{"compound": "WNi2Si3", "space_group": "Pmc2_1", "method": "r2SCAN", "conventional cell volume (Z = 2) [Å³]": 153.7}
{"compound": "FeB-type TiSi", "method": "r2SCAN", "volume of the conventional unit cell (8 atoms) [Å³]": 118.0}
{"compound": "YIn2AlP4", "space_group": "I4/mmm", "method": "r2SCAN", "cell volume V [Å³]": 326.7, "number of formula units Z": 2}
{"compound": "KLaGeF6", "space_group": "P3", "method": "HSE06", "cell volume V [Å³]": 143.9, "number of atoms in the cell": 9, "volume per atom [Å³]": 15.99}
{"compound": "ScNiRhSi2", "space_group": "I-4m2", "method": "AM05", "cell volume V (10 atoms) [Å³]": 143.0}
{"compound": "CaLaNi2As2", "space_group": "P-3m1", "method": "PET-OMat-S (machine-learned potential)", "unit cell volume [Å³]": 120.8, "number of formula units Z": 1}
{"compound": "BiCuO2", "space_group": "P6_3/mmc", "method": "LDA", "unit cell volume [Å³]": 132.6, "number of formula units Z": 2, "volume per atom [Å³]": 16.57}
{"compound": "Rb2NbVBr6", "space_group": "P-3m1", "method": "r²SCAN+U+rVV10", "volume of the conventional unit cell [Å³]": 299.3, "number of atoms in the cell": 10, "volume per atom [Å³]": 29.93}
{"compound": "Cs2Mo4O13", "space_group": "P6_3", "method": "r²SCAN+U", "cell volume V [Å³]": 747.5, "number of atoms in the cell": 38}
{"compound": "HfIrSi2", "space_group": "Pmn2_1", "method": "PET-MAD-S 1.6 (machine-learned potential)", "cell volume [Å³]": 120.8, "number of atoms in the cell": 8}
{"compound": "Mg2Cd2ZnS5", "space_group": "P1", "method": "r2SCAN", "unit cell volume (10 atoms) [Å³]": 229.9}
{"compound": "Cu2GaO2(BO3)", "space_group": "P21/c", "method": "r²SCANh", "unit-cell volume (Z = 4) [Å³]": 342.0}
{"compound": "Ba2AgTe", "space_group": "Cmcm", "method": "r²SCAN+rVV10", "cell volume V [Å³]": 643.2, "number of formula units Z": 4}
{"compound": "Nb3V2CN4", "space_group": "P3m1", "method": "PBEsol", "unit cell volume [Å³]": 99.04, "number of atoms in the cell": 10, "volume per atom [Å³]": 9.904}
{"compound": "FeB-type YNi", "space_group": "Pnma", "method": "SevenNet-0 (machine-learned potential)", "unit cell volume [Å³]": 161.9, "number of formula units Z": 4}
{"compound": "YAgSe2", "space_group": "P2_12_12_1", "method": "PET-OMat-S (machine-learned potential)", "volume of the conventional unit cell [Å³]": 401.7, "number of formula units Z": 4}